Calculations on Li2ZrS3 (C2/m) with DFT-r2SCAN yield a number of electrons in occupied 4d states per Zr atom of 2.6, a number of electrons in occupied 3p states per S atom of 4.9 and a centroid of the occupied S 3p PDOS (E_VBM = 0) of -2.03 eV.
Calculations on rhombohedral strontium uranate with DFT-r2SCAN yield a number of electrons in occupied 6d states per U atom of 1.6, a centroid of the occupied U 6d PDOS (E_VBM = 0) of -3.28 eV, a number of electrons in occupied 5f states per U atom of 2.5, a centroid of the occupied U 5f PDOS (E_VBM = 0) of -1.62 eV, a number of electrons in occupied 2p states per O atom of 4.7 and a centroid of the occupied O 2p PDOS (E_VBM = 0) of -2.00 eV.
With DFT-r2SCAN, we obtain for Zr6Co2Ag (Immm) a number of electrons in occupied 4d states per Zr atom of 3.1, a centre of gravity of the occupied Zr 4d states with respect to the Fermi energy of -1.75 eV, a number of electrons in occupied 3d states per Co atom of 7.9, a centre of gravity of the occupied Co 3d states with respect to the Fermi energy of -2.09 eV, a number of electrons in occupied 4d states per Ag atom of 9.7 and a centre of gravity of the occupied Ag 4d states with respect to the Fermi energy of -5.47 eV.
With DFT-r2SCAN, we obtain for NH4Ho(SO4)2·H2O (P21/c) a number of electrons in occupied 3p states per S atom of 1.2, a centroid of the occupied S 3p PDOS (E_VBM = 0) of -5.96 eV, a number of electrons in occupied 2p states per O atom of 4.9 and a centroid of the occupied O 2p PDOS (E_VBM = 0) of -2.82 eV.
With r²SCAN+U, we obtain for Ni4Mo4O17(O2) (P1) a number of electrons in occupied 3d states per Ni atom of 8.1, a centroid of the occupied Ni 3d PDOS (E_VBM = 0) of -2.70 eV, a number of electrons in occupied 4d states per Mo atom of 3.4, a centroid of the occupied Mo 4d PDOS (E_VBM = 0) of -4.10 eV, a number of electrons in occupied 2p states per O atom of 4.7 and a centroid of the occupied O 2p PDOS (E_VBM = 0) of -2.86 eV.
With DFT-r2SCAN, we obtain for Ca3MgAl (Pm-3m) a number of electrons in occupied 3p states per Al atom of 3.6 and a centre of gravity of the occupied Al 3p states with respect to the Fermi energy of -1.09 eV.
With DFT-r2SCAN, we obtain for Pd5Pt4 (I4/mmm) a number of electrons in occupied 4d states per Pd atom of 9.2, a centre of gravity of the occupied Pd 4d states with respect to the Fermi energy of -2.65 eV, a number of electrons in occupied 5d states per Pt atom of 8.9 and a centre of gravity of the occupied Pt 5d states with respect to the Fermi energy of -3.19 eV.
Calculations on LaMg2Cu9 (P63/mmc) with DFT-r2SCAN yield a number of electrons in occupied 5d states per La atom of 2.8, a centre of gravity of the occupied La 5d states with respect to the Fermi energy of -2.86 eV, a number of electrons in occupied 4f states per La atom of 0.2, a centre of gravity of the occupied La 4f states with respect to the Fermi energy of -2.36 eV, a number of electrons in occupied 3d states per Cu atom of 9.8 and a centre of gravity of the occupied Cu 3d states with respect to the Fermi energy of -3.16 eV.
Calculations on Cr3GaN (P21/m) with DFT-r2SCAN yield a number of electrons in occupied 3d states per Cr atom of 4.8, a centre of gravity of the occupied Cr 3d states with respect to the Fermi energy of -2.25 eV, a number of electrons in occupied 4s states per Ga atom of 1.1, a centre of gravity of the occupied Ga 4s states with respect to the Fermi energy of -7.19 eV, a number of electrons in occupied 4p states per Ga atom of 2.5 and a centre of gravity of the occupied Ga 4p states with respect to the Fermi energy of -3.24 eV.
With DFT-r2SCAN, we obtain for BaCaGa2Si2 (P63/mmc) a number of electrons in occupied 5p states per Ba atom of 5.9, a centre of gravity of the occupied Ba 5p states with respect to the Fermi energy of -13.84 eV, a number of electrons in occupied 4s states per Ga atom of 1.1, a centre of gravity of the occupied Ga 4s states with respect to the Fermi energy of -7.51 eV, a number of electrons in occupied 4p states per Ga atom of 2.7 and a centre of gravity of the occupied Ga 4p states with respect to the Fermi energy of -3.36 eV.
Calculations on EuMgNi2Ge2 (P-3m1) with DFT-r2SCAN yield a number of electrons in occupied 4s states per Ge atom of 1.5, a centre of gravity of the occupied Ge 4s states with respect to the Fermi energy of -8.99 eV, a number of electrons in occupied 4p states per Ge atom of 3.3 and a centre of gravity of the occupied Ge 4p states with respect to the Fermi energy of -3.13 eV.
Calculations on LuCo5P3 (Pnma) with DFT-r2SCAN yield a number of electrons in occupied 5d states per Lu atom of 2.6, a number of electrons in occupied 4f states per Lu atom of 14, a centre of gravity of the occupied Lu 4f states with respect to the Fermi energy of -4.58 eV, a number of electrons in occupied 3d states per Co atom of 7.9, a centre of gravity of the occupied Co 3d states with respect to the Fermi energy of -2.22 eV and a number of electrons in occupied 3p states per P atom of 3.7.
With DFT-r2SCAN, we obtain for Mg2Pd6BP (P-1) a number of electrons in occupied 4d states per Pd atom of 9.3, a centre of gravity of the occupied Pd 4d states with respect to the Fermi energy of -3.51 eV, a number of electrons in occupied 2p states per B atom of 2.5, a centre of gravity of the occupied B 2p states with respect to the Fermi energy of -4.72 eV, a number of electrons in occupied 3p states per P atom of 3.7 and a centre of gravity of the occupied P 3p states with respect to the Fermi energy of -5.12 eV.
Calculations on Sr2Pd4ZnGa3 (P-4m2) with DFT-r2SCAN yield a number of electrons in occupied 4p states per Ga atom of 2.4 and a centre of gravity of the occupied Ga 4p states with respect to the Fermi energy of -2.66 eV.
Calculations on Ba3Pd4Ag2 (C2/m) with DFT-r2SCAN yield a number of electrons in occupied 5p states per Ba atom of 6.0, a centre of gravity of the occupied Ba 5p states with respect to the Fermi energy of -13.54 eV, a number of electrons in occupied 4d states per Pd atom of 9.6, a centre of gravity of the occupied Pd 4d states with respect to the Fermi energy of -2.26 eV, a number of electrons in occupied 4d states per Ag atom of 9.9 and a centre of gravity of the occupied Ag 4d states with respect to the Fermi energy of -4.79 eV.
Calculations on Bi25FeO40 (P23) with r²SCAN+U yield a number of electrons in occupied 6s states per Bi atom of 1.7, a centroid of the occupied Bi 6s PDOS (E_VBM = 0) of -8.33 eV, a number of electrons in occupied 6p states per Bi atom of 1.4, a centroid of the occupied Bi 6p PDOS (E_VBM = 0) of -3.52 eV, a number of electrons in occupied 3d states per Fe atom of 5.7 and a centroid of the occupied Fe 3d PDOS (E_VBM = 0) of -4.75 eV.
Calculations on CeAc(BO3)2 (C2/c) with r²SCAN+U yield a number of electrons in occupied 5d states per Ce atom of 1.1, a centroid of the occupied Ce 5d PDOS (E_VBM = 0) of -5.60 eV, a number of electrons in occupied 4f states per Ce atom of 1.2, a centroid of the occupied Ce 4f PDOS (E_VBM = 0) of -0.35 eV, a number of electrons in occupied 6d states per Ac atom of 1.0 and a centroid of the occupied Ac 6d PDOS (E_VBM = 0) of -5.28 eV.
With DFT-r2SCAN, we obtain for magnesium metasilicate (MgSiO3) (Pbcn) a number of electrons in occupied 3p states per Si atom of 0.9, a centroid of the occupied Si 3p PDOS (E_VBM = 0) of -4.36 eV, a number of electrons in occupied 2p states per O atom of 5.3 and a centroid of the occupied O 2p PDOS (E_VBM = 0) of -2.57 eV.
With DFT-r2SCAN, we obtain for LaRhCuGaSn (P4/nmm) a number of electrons in occupied 5d states per La atom of 2.1, a centre of gravity of the occupied La 5d states with respect to the Fermi energy of -2.35 eV, a number of electrons in occupied 4f states per La atom of 0.2, a centre of gravity of the occupied La 4f states with respect to the Fermi energy of -1.64 eV, a number of electrons in occupied 4d states per Rh atom of 8.5 and a centre of gravity of the occupied Rh 4d states with respect to the Fermi energy of -2.44 eV.
Calculations on YHf2Cu4Si4 (Immm) with DFT-r2SCAN yield a number of electrons in occupied 3p states per Si atom of 3.2 and a centre of gravity of the occupied Si 3p states with respect to the Fermi energy of -4.01 eV.
With r²SCAN+rVV10, we obtain for Y7FeCl12 (R-3) a number of electrons in occupied 4d states per Y atom of 1.8, a centroid of the occupied Y 4d PDOS (E_VBM = 0) of -3.26 eV, a number of electrons in occupied 3d states per Fe atom of 6.9, a centroid of the occupied Fe 3d PDOS (E_VBM = 0) of -1.50 eV, a number of electrons in occupied 3p states per Cl atom of 5.4 and a centroid of the occupied Cl 3p PDOS (E_VBM = 0) of -6.08 eV.
With DFT-r2SCAN, we obtain for Y3RuGa3Si2 (P-62m) a number of electrons in occupied 4d states per Y atom of 2.1, a centre of gravity of the occupied Y 4d states with respect to the Fermi energy of -2.57 eV, a number of electrons in occupied 4d states per Ru atom of 7.4, a centre of gravity of the occupied Ru 4d states with respect to the Fermi energy of -1.81 eV, a number of electrons in occupied 4s states per Ga atom of 1.0 and a centre of gravity of the occupied Ga 4s states with respect to the Fermi energy of -6.76 eV.
With DFT-r2SCAN, we obtain for CaLa2In2 (P4/mbm) a number of electrons in occupied 5d states per La atom of 2.1, a centre of gravity of the occupied La 5d states with respect to the Fermi energy of -1.17 eV, a number of electrons in occupied 4f states per La atom of 0.1, a centre of gravity of the occupied La 4f states with respect to the Fermi energy of -0.63 eV, a number of electrons in occupied 5s states per In atom of 1.2 and a centre of gravity of the occupied In 5s states with respect to the Fermi energy of -5.07 eV.
With DFT-r2SCAN, we obtain for Y3ScZn (Cmcm) a number of electrons in occupied 4d states per Y atom of 2.3, a centre of gravity of the occupied Y 4d states with respect to the Fermi energy of -1.10 eV, a number of electrons in occupied 3d states per Sc atom of 1.7, a centre of gravity of the occupied Sc 3d states with respect to the Fermi energy of -0.85 eV, a number of electrons in occupied 3d states per Zn atom of 9.9 and a centre of gravity of the occupied Zn 3d states with respect to the Fermi energy of -7.14 eV.
With DFT-r2SCAN, we obtain for ScAgGa (C2/m) a number of electrons in occupied 3d states per Sc atom of 1.8, a centre of gravity of the occupied Sc 3d states with respect to the Fermi energy of -1.77 eV, a number of electrons in occupied 4d states per Ag atom of 9.7, a centre of gravity of the occupied Ag 4d states with respect to the Fermi energy of -5.40 eV, a number of electrons in occupied 4s states per Ga atom of 1.2 and a centre of gravity of the occupied Ga 4s states with respect to the Fermi energy of -6.77 eV.
Calculations on Zr3Cu4Ge6 (I4/mmm) with DFT-r2SCAN yield a number of electrons in occupied 4p states per Ge atom of 3.0 and a centre of gravity of the occupied Ge 4p states with respect to the Fermi energy of -3.61 eV.
Calculations on BaBiGaO4 (P21/m) with DFT-r2SCAN yield a number of electrons in occupied 5p states per Ba atom of 5.9, a centroid of the occupied Ba 5p PDOS (E_VBM = 0) of -10.57 eV, a number of electrons in occupied 6s states per Bi atom of 1.6, a centroid of the occupied Bi 6s PDOS (E_VBM = 0) of -8.19 eV, a number of electrons in occupied 6p states per Bi atom of 1.5 and a centroid of the occupied Bi 6p PDOS (E_VBM = 0) of -2.96 eV.
Calculations on La8Ag (I4/mmm) with DFT-r2SCAN yield a number of electrons in occupied 5d states per La atom of 2.3, a centre of gravity of the occupied La 5d states with respect to the Fermi energy of -0.95 eV, a number of electrons in occupied 4f states per La atom of 0.1, a centre of gravity of the occupied La 4f states with respect to the Fermi energy of -0.64 eV, a number of electrons in occupied 4d states per Ag atom of 9.8 and a centre of gravity of the occupied Ag 4d states with respect to the Fermi energy of -4.59 eV.
Calculations on Sc4NiPd2Ag (R-3m) with DFT-r2SCAN yield a number of electrons in occupied 3d states per Sc atom of 1.8, a centre of gravity of the occupied Sc 3d states with respect to the Fermi energy of -2.17 eV, a number of electrons in occupied 3d states per Ni atom of 8.9, a centre of gravity of the occupied Ni 3d states with respect to the Fermi energy of -1.98 eV, a number of electrons in occupied 4d states per Pd atom of 9.3 and a centre of gravity of the occupied Pd 4d states with respect to the Fermi energy of -3.72 eV.
With r²SCAN+rVV10, we obtain for C14H10N2NiO4S4 (P-1) a number of electrons in occupied 2p states per C atom of 2.4, a centroid of the occupied C 2p PDOS (E_VBM = 0) of -6.31 eV, a number of electrons in occupied 2p states per O atom of 4.6, a centroid of the occupied O 2p PDOS (E_VBM = 0) of -4.58 eV, a number of electrons in occupied 3p states per S atom of 4.3 and a centroid of the occupied S 3p PDOS (E_VBM = 0) of -2.98 eV.
Calculations on Si(NH3)2F4 (P21/c) with r²SCAN+rVV10 yield a number of electrons in occupied 3p states per Si atom of 0.8, a centroid of the occupied Si 3p PDOS (E_VBM = 0) of -3.88 eV, a number of electrons in occupied 2p states per N atom of 4.3, a centroid of the occupied N 2p PDOS (E_VBM = 0) of -3.85 eV, a number of electrons in occupied 1s states per H atom of 0.4 and a centroid of the occupied H 1s PDOS (E_VBM = 0) of -4.90 eV.
Calculations on KPu2F6 (I4/mmm) with r²SCAN+U yield a number of electrons in occupied 2p states per F atom of 5.5 and a centre of gravity of the occupied F 2p states with respect to the Fermi energy of -7.61 eV.